[r2SCAN+rVV10] tetragonal Au2BiSr2 [P4/mbm]: mean Bader atomic volume of strontium = 19.0 Å³, mean Bader atomic volume of gold = 31.2 Å³, mean Bader atomic volume of bismuth = 39.6 Å³
[DFT-r2SCAN] monoclinic IrSr2 [C2/m]: density of states at the Fermi level = 0.51 per eV per atom
[DFT-r2SCAN] monoclinic CdHgSeTe [Cm], on the lattice of MgHgTeSe: lowest zone-center optical phonon frequency (negative if imaginary) = 15.03 1/cm
[PBEsol+DMFT] AgCo8 [I4/mmm]: long-time d-shell moment in the paramagnet (maximum over sites) = 0.917 μB, max. instantaneous d moment = 1.650 μB, quasiparticle mass renormalization = 2.417